Calculated properties

InAlWO6 (space group P-31c), biaxial ε_∥ = +1%, (0001) plane by DFT-r2SCAN -> lowest optical phonon frequency at Γ (imaginary shown as negative) 103.8 1/cm, direction-averaged optical dielectric constant 4.638, orientationally averaged refractive index in the long-wavelength limit 2.154, birefringence Δn (n_e − n_o) -0.124